Computed values

formula & method & remark & valence-band edge of the bottom layer above that of the top layer [eV] \\
\hline
1L-GaTe/1L-GeH & r2SCAN+rVV10 with HSE06 band edges & this method failed a lab check: barrier for holes & 0.521 \\
GaGeTe on ZrNCl & r2SCAN+rVV10 with HSE06 band edges & this method failed a lab check: barrier for holes & -2.13 \\
1L-PtTeSe/1L-MoSe₂ & r2SCAN+rVV10 with HSE06 band edges & this method failed a lab check: barrier for holes & -0.0405 \\
1L-MgCl₂/1L-CdPSe₃ & r2SCAN+rVV10 with HSE06 band edges & this method failed a lab check: barrier for holes & 3.00 \\
1L-WSeS/1L-HfSSe & r2SCAN+rVV10 with HSE06 band edges & this method failed a lab check: barrier for holes & -0.292 \\
1L-ZrSe₂/1L-MoSe₂ & r2SCAN+rVV10 with HSE06 band edges & this method failed a lab check: barrier for holes & 0.334 \\
HfS2 on Mo0.5W0.5Se2 & r2SCAN+rVV10 with HSE06 band edges & this method failed a lab check: barrier for holes & 1.40 \\
1L-PtSeS/1L-PtS₂ & r2SCAN+rVV10 with HSE06 band edges & this method failed a lab check: barrier for holes & -0.183 \\
1L-Mo₀.₇₅W₀.₂₅S₂/1L-WSe₂ & r2SCAN+rVV10 with HSE06 band edges & this method failed a lab check: barrier for holes & 0.901 \\
1L-PtSSe/1L-SnSb₂Te₄ & r2SCAN+rVV10 with HSE06 band edges & this method failed a lab check: barrier for holes & 0.880 \\
1L-PtTeSe/1L-WSe₂ & r2SCAN+rVV10 with HSE06 band edges & this method failed a lab check: barrier for holes & 0.329 \\
1L-Mo₀.₂₅W₀.₇₅Te₂/1L-PtS₂ & r2SCAN+rVV10 with HSE06 band edges & this method failed a lab check: barrier for holes & -1.95 \\
1L-In2Se3-oct/1L-MoO₃ & r2SCAN+rVV10 with HSE06 band edges & unreliable, as it has next to no gap; this method failed a lab check: barrier for holes & -2.539 \\
PbI2 on BiBrTe & r2SCAN+rVV10 with HSE06 band edges & this method failed a lab check: barrier for holes & 0.880 \\
1L-Mo₀.₂₅W₀.₇₅Te₂/1L-In2Se3-oct & r2SCAN+rVV10 with HSE06 band edges & unreliable, as it has next to no gap; this method failed a lab check: barrier for holes & -1.77 \\
1L-HfSeS/1L-Mo₀.₅W₀.₅Te₂ & r2SCAN+rVV10 with HSE06 band edges & this method failed a lab check: barrier for holes & 1.14 \\
1L-YOBr/1L-Bi₂Te₂S & r2SCAN+rVV10 with HSE06 band edges & this method failed a lab check: barrier for holes & 2.41 \\
1L-GaS/1L-TeO₂ & r2SCAN+rVV10 with HSE06 band edges & this method failed a lab check: barrier for holes & 0.208 \\
CF on InSe & r2SCAN+rVV10 with HSE06 band edges & this method failed a lab check: barrier for holes & 2.51 \\
WSeS on ZrS2 & r2SCAN+rVV10 with HSE06 band edges & this method failed a lab check: barrier for holes & -1.066 \\
ZrS2 on Mo0.25W0.75Te2 & r2SCAN+rVV10 with HSE06 band edges & unreliable, as it has next to no gap; this method failed a lab check: barrier for holes & 1.93 \\
1L-Mo₀.₇₅W₀.₂₅Te₂/1L-WSTe & r2SCAN+rVV10 with HSE06 band edges & this method failed a lab check: barrier for holes & 0.339 \\
ZrSe3 on PdS2 & r2SCAN+rVV10 with HSE06 band edges & this method failed a lab check: barrier for holes & -0.374 \\
1L-Mo₀.₂₅W₀.₇₅S₂/1L-PtTeS & r2SCAN+rVV10 with HSE06 band edges & this method failed a lab check: barrier for holes & -0.466 \\